Calculated properties

Compound  Space group  Case  Functional  Result
Zn3Pt2Sr  No. 191  -  PET-MAD-S 1.6 (machine-learned potential)  lowest optical phonon frequency at Γ (imaginary shown as negative) 88.25 cm-1
Sc2MgO4  No. 160  at the lattice parameters of MgGa2O4  r2SCAN  computed E_g^dir 4.726 eV